tetragonal Bi2HfO4S (P4/mmm, no. 123) was studied in DFT (r2SCAN), where its conventional cell volume equals 119.0 Å³ and its number of atoms in the cell equals 8.

Within HISS, Ti3V3Ir2 (R32) is found to have a unit-cell volume (hexagonal axes, 24 atoms) of 341.4 Å³.

cubic BaCd4La (F-43m, no. 216) was studied in PET-OMat-S (machine-learned potential), where its conventional cell volume equals 687.0 Å³, its number of atoms in the cell equals 24 and its volume per atom equals 28.63 Å³.

hexagonal TaNb2CN2 (P-6m2, no. 187) was studied in DFT-PBEsol, where its volume of the conventional unit cell equals 65.04 Å³, its number of atoms in the cell equals 6 and its volume per atom equals 10.84 Å³.

monoclinic TaAsO (P21/c, no. 14) was studied in SevenNet-0 (machine-learned potential) (remark: doubtful: it relaxed to a cell whose proportions differ from the given one's by over 8%), where its conventional cell volume equals 189.4 Å³, its number of formula units Z equals 4 and its volume per atom equals 15.79 Å³.

Within DFT (r2SCAN), tetragonal NiZnAl4 (I41/amd, no. 141) is found to have a unit cell volume of 383.5 Å³ and a number of atoms in the cell of 24.

Within r2SCAN+rVV10, Na3Ce2AgSe6 (C2/m) is found to have a unit cell volume of 607.0 Å³ and a number of atoms in the cell of 24.

Within DFT (r2SCAN), orthorhombic NbVIrPt (Pmmm, no. 47) is found to have a unit cell volume (Z = 1) of 60.20 Å³.

Hf2GaN (P63/mmc) was studied in hybrid DFT (HSE06), where its volume of the unit cell (8 atoms) equals 123.4 Å³.

rhombohedral Ba2NiAl (R3m, no. 160) was studied in DFT (r2SCAN), where its unit cell volume (hexagonal axes) equals 444.7 Å³, its number of formula units Z equals 3 and its volume per atom equals 37.06 Å³.

C (R-3m) was studied in rev-vdW-DF2, where its unit cell volume (hexagonal axes) equals 107.5 Å³ and its number of atoms in the cell equals 12.

Within r2SCAN+SOC, orthorhombic K4NaLi3S2Se2 (Fmm2, no. 42) is found to have a volume of the conventional unit cell of 1157 Å³ and a number of formula units Z of 4.

Within DFT-PBEsol, CuPt-ordered InGaAs2 (R3m, no. 160) is found to have a cell volume V (hexagonal axes) of 311.8 Å³ and a number of formula units Z of 3.

tetragonal Sc4RhGa3 (P4/mmm, no. 123) was studied in DFT (r2SCAN), where its unit cell volume equals 145.1 Å³ and its number of formula units Z equals 1.

monoclinic CsRbCr2Br6 (Pc, no. 7) was studied in r2SCAN+rVV10, where its volume of the unit cell (20 atoms) equals 619.8 Å³.

cubic La3SnO (Pm-3m, no. 221) was studied in hybrid DFT (HSE06), where its volume of the unit cell (Z = 1) equals 128.7 Å³.

Within DFT (LDA), monoclinic tritin tetroxide (P21/c, no. 14) is found to have a cell volume of 219.1 Å³, a number of atoms in the cell of 14 and a volume per atom of 15.65 Å³.

ScGe2TaO6 (Amm2) was studied in DFT (r2SCAN), where its unit cell volume (20 atoms) equals 267.6 Å³.

Within DFT-PBEsol, cubic NiSeS (P213, no. 198) is found to have a unit cell volume of 183.1 Å³ and a number of formula units Z of 4.

rhombohedral TaNS (R-3m, no. 166) was studied in r2SCAN+D3(BJ), where its conventional cell volume (hexagonal axes) equals 277.5 Å³ and its number of atoms in the cell equals 18.

Within DFT (r2SCAN), monoclinic Zr7PtSi8 (Cm, no. 8) is found to have a conventional cell volume (32 atoms) of 563.2 Å³.

monoclinic CaCoS2O8 (C2/m, no. 12) was studied in DFT (r2SCAN), where its unit cell volume (24 atoms) equals 295.6 Å³.

ordered Hf0.5Zr0.5O2 (P-4m2, no. 115) was studied in DFT (r2SCAN), where its cell volume equals 66.98 Å³, its number of atoms in the cell equals 6 and its volume per atom equals 11.16 Å³.

Be2CdSe3 (Cc) was studied in PET-OMAD-S+D3(BJ) (machine-learned potential), where its unit cell volume (24 atoms) equals 464.2 Å³ and its volume per atom equals 19.34 Å³.